Within rev-vdW-DF2, VNO2Cl6 (Cmmm) is found to have a calculated direct gap E<sub>g</sub>,dir of 0.486 eV.
A dilute Al dopant in NiAs-type ScTe was studied in r²SCAN+rVV10 (remark: it replaces Te; with a chemical potential of -2.6 eV for the replaced atom), where its enthalpy of solution from the pure element equals -0.24 eV.
Within DFT (r2SCAN), SnSiF6 (Fm-3m) is found to have a stiffness matrix element C<sub>11</sub> of 133 GPa, a stiffness matrix element C<sub>12</sub> of 25.0 GPa and a stiffness matrix element C<sub>44</sub> of 4.1 GPa.
Within DFT (r2SCAN), the (100) face of Ni<sub>4</sub>TlPb<sub>4</sub>Bi<sub>8</sub> (Pm, #6) (spin polarisation off) is found to have a surface energy per unit area of 0.16 J m-2.
Within r²SCAN+SOC, electrons in Ag2SeO4 (Fddd) (remark: The undoped crystal's own electrons and holes change the coefficient by 10 μV/K or more up to 10¹⁸ per cm³ at 900 K, and the second set's often at heavier doping and lower temperature too. Those values hang on the gap, and on giving electrons and holes the same relaxation time. r2SCAN usually makes a gap too narrow. HSE06 gives these bands a gap of 2.16 eV) is found to have a highest power factor normalised by the relaxation time at 300 K of 2.5 ×10¹⁰ W/(m K² s), a highest power factor normalised by the relaxation time at 600 K of 7.0 ×10¹⁰ W/(m K² s) and a highest power factor normalised by the relaxation time at 900 K of 13 ×10¹⁰ W/(m K² s).
A sheet of InGaS2Se (Cmc21) (1 layer) was studied in DFT-LDA, where its cleaving energy equals 0.18 J m-2.
Within DFT (r2SCAN), ordered Mn<sub>2</sub>Ga<sub>0.5</sub>Al<sub>0.5</sub> (Cmmm, #65) ((001)-plane biaxial strain: -2.4%) is found to have a length of lattice vector a of 3.834 Å, a length of lattice vector b of 8.601 Å, a lattice constant c of 3.989 Å, a ρ<sub>calc</sub> of 7.990 g/cc, a mean nearest-neighbour distance of 2.344 Å and a smallest first-neighbour distance of gallium of 2.447 Å.
ThNi<sub>2</sub>H<sub>6</sub> (P-62m, #189) was studied in DFT (r2SCAN), where its ρ<sub>calc</sub> equals 8.17 g/cc, its E<sub>hull</sub> (compound itself excluded from the hull) equals 305 meV atom⁻¹, its E<sub>coh</sub> per atom equals 3.35 eV atom⁻¹ and its total DOS at the Fermi energy equals 0.39 per eV per atom.